Calculated properties

Q: What does r²SCAN give for orthorhombic ordered Cs₀.₅Na₀.₅C (Pbcm)?
A: The conduction-band effective mass is 0.85 m_e.

Task: estimate the r2SCAN+U+rVV10 result for trigonal Cl9 Ge1 Mn2 Rb3 (P3̄m1).
Answer: VB1–VB2 splitting in the spin channel of the VBM 0.98 eV

Task: estimate the r2SCAN+rVV10 result for the (100) tetragonal ordered SnTe₀.₂Se₀.₈ surface (I4) (Se termination above Sn, from the bulk band edges).
Answer: surface ionization potential 4.41 eV

Q: What does r²SCAN give for tetragonal La2 Ni4 P3 Pd1 (P4̄m2)?
A: The ρ is 7.50 g/cm³.

Q: What does r²SCAN give for monoclinic In3 S6 Y1 (P2₁/m)?
A: The calculated Eg^dir is 1.75 eV.

Task: estimate the r²SCAN result for orthorhombic Hf7 Sc1 Zr2 (Cmmm).
Answer: density of states at the Fermi level with spin-orbit coupling 0.88 per eV per atom and cohesive energy with SOC 5.68 eV atom⁻¹

Task: estimate the r2SCAN+rVV10 result for trigonal Ge2 H4 Mg3 O9 (P31m).
Answer: number of 1s electrons per hydrogen atom in filled states 0.3 and occupied H 1s band center relative to the valence band maximum -5.06 eV

Task: estimate the HSE06 with spin–orbit coupling result for electron carriers in α-PbO2-type GeO₂.
Answer: S at carrier concentration 1e+18 cm⁻³ and T = 300 K -318 μV/K, S at carrier concentration 1e+19 cm⁻³ and T = 300 K -139 μV/K and S at carrier concentration 1e+20 cm⁻³ and T = 300 K -37 μV/K

Task: estimate the HSE06 with spin–orbit coupling result for electrons in Sr4MgSi2N6 (Fddd).
Answer: S at carrier concentration 1e+18 cm⁻³ and T = 600 K -458 μV/K, S at carrier concentration 1e+19 cm⁻³ and T = 600 K -264 μV/K, S at carrier concentration 1e+20 cm⁻³ and T = 600 K -105 μV/K and S at carrier concentration 1e+21 cm⁻³ and T = 600 K -56 μV/K

Task: estimate the r²SCAN result for rhombohedral Au12 Mg1 Zn6 (R3̄).
Answer: electronic DOS at the Fermi energy 0.28 per eV per atom

Task: estimate the r²SCAN result for rhombohedral O6 Rb3 Ru2 (R3).
Answer: ΔHf -1.44 eV atom⁻¹

Task: estimate the HSE06 result for cubic Mn4 Nb1 Zr1 (F4̄3m).
Answer: average DOS within approximately ±0.4 eV of the Fermi level 0.410 states/eV per atom, spin polarization near EF 16.98 % and largest atomic spin magnetic moment 3.507 μ_B

Q: What does r²SCAN give for KBiO2 (C2/c)?
A: The Bi–O nearest-neighbor distance is 2.09 Å and the K–O nearest-neighbor distance is 2.70 Å.

Task: estimate the LDA result for Sc2SeI4 (I4/mmm).
Answer: average volume per atom 27.7 Å³/atom

Task: estimate the r2SCAN+U+rVV10 shifted to the HSE06 gap result for rhombohedral Br6 Cd1 Mn1 Na2 (R3).
Answer: direct absorption onset at α = 1 μm⁻¹ 4.03 eV, calculated onset energy in excess of the band gap Eg 0.54 eV, direct absorption onset at α = 10 μm⁻¹ 4.35 eV, direct contribution to the absorption coefficient at 589 nm 0.00 per μm and η_max of an ideal 0.5 μm thick solar cell (direct transitions only) 0.1 %

Task: estimate the r2SCAN with spin–orbit coupling result for mobile holes (h⁺) in rocksalt SnS (Fm3̄m) (remark: The undoped crystal's own electrons and holes change the coefficient by 10 μV/K or more up to 10¹⁹ per cm³ at 300 K, up to 10²⁰ at 600 K and up to 10²⁰ at 900 K, and the second set's often at heavier doping and lower temperature too. Those values, of which some even have their sign reversed, hang on the gap, and on giving electrons and holes the same relaxation time. r2SCAN usually makes a gap too narrow. HSE06 gives these bands a gap of 0.15 eV).
Answer: largest ratio of power factor to scattering time at 600 K with a thermopower of at least 100 μV/K in magnitude 32 ×10¹⁰ W/(m K² s) and largest ratio of power factor to scattering time at 900 K with a thermopower of at least 100 μV/K in magnitude 96 ×10¹⁰ W/(m K² s)